Simulation summary

When the (10-14) surface of Sc2GeS in R-3m (slab: large) is calculated with learned potential, on a structure that it relaxed and DFT didn't, the MLIP adsorption energy of H (MLIP-relaxed structure, no DFT relaxation) is 0.03 eV.